{"compound": "Lu4SnC2Bi", "space_group": "P-6m2", "method": "DFT (PBEsol)", "bulk modulus B0 [GPa]": 92}
{"compound": "zinc-blende mercury(II) selenide", "experiment": "Debye temperature 151 K", "method": "HSEsol", "Debye characteristic temperature [K]": 157}
{"compound": "LaMg", "space_group": "Cmcm", "system": "with the lattice vectors of LaIn", "method": "r2SCAN meta-GGA", "average nearest-neighbor distance [angstrom]": 3.091, "average nearest-neighbor distance at the 2-coordinate Mg site [angstrom]": 2.857}
{"compound": "TiTaSi2As2", "space_group": "P4mm", "method": "r2SCAN meta-GGA", "L* value": 75, "a* coordinate in CIELAB color space": 1, "b* (CIELAB color)": -4, "chroma C*": 4}
{"compound": "LuBiO4", "space_group": "P2/c", "system": "free carriers (electrons)", "method": "r²SCAN + spin-orbit coupling", "remark": "The undoped crystal's own electrons and holes change the coefficient by 10 μV/K or more up to 10¹⁸ per cm³ at 900 K, and the second set's often at heavier doping and lower temperature too. Those values hang on the gap, and on giving electrons and holes the same relaxation time. r2SCAN usually makes a gap too narrow. HSE06 gives these bands a gap of 2.06 eV", "thermopower at 300 K for a doping level of 1e+18 cm⁻³ [uV/K]": -347, "thermopower at 300 K for a doping level of 1e+19 cm⁻³ [uV/K]": -164, "thermopower at 300 K for a doping level of 1e+20 cm⁻³ [uV/K]": -49}
{"compound": "rock-salt lead monoselenide", "space_group": "Fm-3m", "method": "r²SCAN+rVV10", "root-mean-square displacement of Pb along one axis at 298 K [angstrom]": 0.127, "root-mean-square displacement of Se along one axis at 298 K [angstrom]": 0.109}
{"compound": "alpha-dibismuth tritelluride", "system": "tin on the bismuth site, defect formation energy minimized over growth conditions", "method": "r²SCAN+rVV10 with HSE06 band edges", "remark": "further charges may be stable", "formation energy (EF = Eg/2) [eV]": 0.04}
{"compound": "Pb2Se5", "space_group": "P1", "method": "r²SCAN+rVV10 shifted to the HSE06 gap", "calculated excess of the optical onset over the energy gap [eV]": 0.26, "photon energy at which the direct absorption coefficient reaches 10 μm⁻¹ [eV]": 1.87, "direct optical absorption coefficient α at λ = 589 nm [per μm]": 24, "photovoltaic efficiency limit of a 0.5 μm film from direct optical transitions [%]": 18.8}
{"compound": "MoNi3", "space_group": "Pm-3n", "system": "neutral molybdenum antisite on the nickel site, 32-site supercell, μ_Ni at the Ni-rich limit", "method": "rev-vdW-DF2", "remark": "doubtful: it includes the strain energy of another functional's geometry", "E_form [eV]": 1.84}
{"compound": "Pd7PtAu4", "space_group": "P-1", "method": "r2SCAN meta-GGA", "magnetic moment [μB/atom]": 0.11}
{"compound": "Ti5CN4", "space_group": "R-3m", "method": "r2SCAN meta-GGA", "reflectance (λ = 450 nm) [%]": 25, "reflectance (λ = 550 nm) [%]": 27, "reflectance (λ = 633 nm) [%]": 59, "reflectance (λ = 650 nm) [%]": 66}
{"compound": "RuCo2NiAl4", "space_group": "P4/mmm", "system": "manganese on the ruthenium site, 1 out of 4", "method": "r2SCAN meta-GGA", "remark": "doubtful: the cells may be in different spin or electronic states, so their differences needn't come from the stated change", "density of states N(E) averaged over approximately EF ± 0.4 eV [states/eV per atom]": 0.319}
{"compound": "LuCu6O8I", "space_group": "Fm-3m", "method": "r2SCAN meta-GGA", "plasma energy [eV]": 1.64, "√⟨v_F²⟩ [×10⁵ m/s]": 2.35, "interconnect figure of merit ρλ [×10⁻¹⁶ Ω m²]": 46.1, "spin polarisation of the current [%]": 100}
{"compound": "ThOs2", "space_group": "Fd-3m", "method": "r2SCAN meta-GGA", "remark": "metallic, and in good metals electrons carry most of the heat", "ratio of bulk modulus to shear modulus": 7.78, "longitudinal speed of sound [km/s]": 3.83, "transverse sound velocity [km/s]": 1.27, "mean sound velocity vm [km/s]": 1.44, "Debye characteristic temperature [K]": 161, "κph,min [W/m-K]": 0.50}
{"compound": "Ca2Pd5Ge2", "space_group": "P4/mmm", "method": "r2SCAN meta-GGA", "average Bader charge of Ca [e]": 1.40, "average Bader charge of Pd [e]": -0.56, "average Bader charge of Ge [e]": -0.01}
{"compound": "Hf2N", "space_group": "I41/amd", "method": "r2SCAN meta-GGA", "elastic modulus c11 [GPa]": 336, "elastic modulus c12 [GPa]": 161, "elastic modulus c13 [GPa]": 110, "elastic modulus c33 [GPa]": 297, "elastic modulus c44 [GPa]": 113, "elastic modulus c66 [GPa]": 77.3}
{"compound": "Ga3NBi2", "space_group": "P4/mmm", "method": "DFT (PBEsol)", "density of states N(E) averaged over approximately EF ± 0.2 eV [states/eV per atom]": 0.446}
{"compound": "Ce3Pd20Ge6", "space_group": "Fm-3m", "method": "r2SCAN meta-GGA", "Ge 4s electron count per atom (filled states)": 1.3, "band center ε_4s − EF of occupied Ge states [eV]": -9.96, "Ge 4p electron count per atom (filled states)": 2.8, "band center ε_4p − EF of occupied Ge states [eV]": -4.16}
{"compound": "CaFeO2Cl", "space_group": "C2/m", "system": "at 600 K", "method": "r²SCAN+U", "lattice thermal conductivity along the a axis within a single 100 nm grain [W/m-K]": 2.3, "κL along b in a single 100 nm grain [W/m-K]": 3.1, "lattice thermal conductivity along the c axis within a single 100 nm grain [W/m-K]": 1.1}
{"compound": "Sr2MgBiSb", "space_group": "Cmc21", "method": "r²SCAN+rVV10", "bulk modulus B0 [GPa]": 32}
{"compound": "CsNaZn2Sb2", "space_group": "P-3m1", "method": "sX-LDA", "calculated band gap [eV]": 0.92}
{"compound": "YScTe2", "space_group": "R-3m", "method": "r²SCAN+rVV10", "resistivity–mean free path product along the worst axis [×10⁻¹⁶ Ω m²]": 13.4}
{"compound": "CaTiN2", "space_group": "Pmmn", "system": "at a temperature of 600 K", "method": "r2SCAN meta-GGA", "upper cut-off frequency enclosing 50% of the integrated spectral thermal conductivity κ(ω) for 100 nm grains [1/cm]": 204, "upper cut-off frequency enclosing 90% of the integrated spectral thermal conductivity κ(ω) for 100 nm grains [1/cm]": 595}
{"compound": "tetragonal strontium titanium trioxide", "system": "free carriers (electrons)", "method": "HSE06 + spin-orbit coupling", "thermopower at 600 K for a doping level of 1e+18 cm⁻³ [uV/K]": -698, "thermopower at 600 K for a doping level of 1e+19 cm⁻³ [uV/K]": -500, "thermopower at 600 K for a doping level of 1e+20 cm⁻³ [uV/K]": -305, "thermopower at 600 K for a doping level of 1e+21 cm⁻³ [uV/K]": -131}
{"compound": "Ni2AgCuIn2", "space_group": "P3m1", "system": "under biaxial strain of -1% in the (11-20) plane", "method": "DFT (PBEsol)", "density of states N(E) averaged over approximately EF ± 0.2 eV [states/eV per atom]": 0.468, "total energy per atom referenced to zero strain [meV/atom]": 1.674, "average in-plane normal stress (+ tensile, − compressive) [GPa]": -1.994}
{"compound": "ZrTiAs", "space_group": "I4/mmm", "method": "r2SCAN meta-GGA", "phonon contribution to the Helmholtz free energy (T = 50 K) [meV/atom]": 37, "phonon contribution to the Helmholtz free energy (T = 100 K) [meV/atom]": 35, "phonon contribution to the Helmholtz free energy (T = 200 K) [meV/atom]": 21, "phonon contribution to the Helmholtz free energy (T = 298 K) [meV/atom]": -3, "phonon contribution to the Helmholtz free energy (T = 600 K) [meV/atom]": -120, "phonon contribution to the Helmholtz free energy (T = 1000 K) [meV/atom]": -333}
{"compound": "ZnVP2O7", "space_group": "P-1", "method": "r²SCAN+U", "electron band mass [mₑ]": 0.52}
{"compound": "Mg2HgZn3Se6", "space_group": "P3m1", "method": "r²SCAN+rVV10", "volume [Å³ per atom]": 24.6}
{"compound": "Ta2Zr2O9/InAlAs2", "method": "r2SCAN meta-GGA", "remark": "a learned potential made the glass; this method failed its lab check", "density of the insulating layer [g/cm³]": 6.254, "gate dielectric optical permittivity ε_opt": 4.120}
{"compound": "BaSr2Cr2O8", "space_group": "C2", "method": "HSE06 hybrid DFT", "ε∞": 3.72, "index of refraction": 1.93, "birefringence": 0.014, "sub-bandgap reflectance": 0.101, "electronic dipole polarizability [Å³ per formula unit]": 21.1}
{"compound": "Hf2N3H2", "space_group": "R-3m", "method": "r²SCAN+D4", "E_exf [meV/Å^2]": 25.5}
{"compound": "Tl(0001) on a Ni2B(101) substrate", "method": "r²SCAN+rVV10", "interfacial cleavage energy [J/m²]": 2.06, "adhesion work (no more than twice the surface energy of the metal) [J/m²]": 0.94, "contact angle (CA) [degrees]": 0, "separation between the metal and substrate slabs [angstrom]": 1.91}